{"formula": "MgVBr6", "sg": "R-3", "xc": "r²SCAN", "remark": "another spin order may be lower", "magnetic moment [μB/formula unit]": 1.00}